Simulation summary

r²SCAN predicts that Ca2MoO4 (Pbca) has a conventional cell volume (28 atoms) of 366.5 Å³.
r²SCAN predicts that hexagonal Al3 Co2 Pd1 Zr3 (P-62m) has a conventional cell volume of 148.2 Å³ and a number of formula units Z of 1.
r²SCAN+rVV10 gives CrOBrCl3 (P1) a conventional cell volume (12 atoms) of 254.9 Å³ and a volume per atom of 21.24 Å³.
GGA-PBEsol predicts that rhombohedral CuInS2 (copper indium sulfide) (R3m) has a conventional cell volume (hexagonal axes) of 230.9 Å³ and a number of atoms in the cell of 12.
r²SCAN gives CuMn2NTe (P4/mmm) a conventional cell volume of 74.75 Å³, a number of formula units Z of 1 and a volume per atom of 14.95 Å³.
r²SCAN gives orthorhombic Au3 Er1 (Pmmn) a conventional cell volume of 154.6 Å³ and a number of atoms in the cell of 8.
PET-OMat-S (machine-learned potential) gives rhombohedral Cu4 Mg1 S4 Se1 (R3m) a conventional cell volume (hexagonal axes, 30 atoms) of 577.9 Å³.
r²SCAN predicts that monoclinic Pb2 S3 Sn1 (P2_1/m) has a conventional cell volume (12 atoms) of 313.2 Å³.
TM predicts that hexagonal Al1 N2 Ti4 Zn1 (P-6m2) has a conventional cell volume of 103.6 Å³ and a number of formula units Z of 1.
r²SCAN+rVV10 predicts that orthorhombic Cd2 Cu1 Ni1 Zn2 (Amm2) has a conventional cell volume of 348.0 Å³, a number of formula units Z of 4 and a volume per atom of 14.50 Å³.
GGA-PBEsol gives cubic Cd4 Se3 Te1 (P-43m) a conventional cell volume of 237.6 Å³ and a number of formula units Z of 1.
PET-MAD-S 1.6 (machine-learned potential) gives orthorhombic Au1 Sb1 Sn1 (Pbca) a conventional cell volume (24 atoms) of 609.0 Å³.
r²SCAN+rVV10 gives L21 Cu2HfAl a conventional cell volume (16 atoms) of 231.7 Å³.
PET-MAD-S 1.6 (machine-learned potential) predicts that cubic ZnTiF6 (zinc hexafluorotitanate) (Fm-3m) has a conventional cell volume (32 atoms) of 466.1 Å³.
r²SCAN gives monoclinic B1 H6 Na3 (Cc) a conventional cell volume (Z = 4) of 507.2 Å³.
HSE gives RbLa2SbO2 (P-3m1) a conventional cell volume (Z = 1) of 146.5 Å³.